Computed values

crystal; space group; functional; result
CsInNpSe3; P21/m; r²SCAN+rVV10; "mean Bader charge (Cs) 0.80 e; mean Bader charge (In) 0.62 e; mean Bader charge (Np) 1.82 e; mean Bader charge (Se) -1.08 e"
rock-salt MgS; Fm-3m; r²SCAN; mean longitudinal polar phonon 50 meV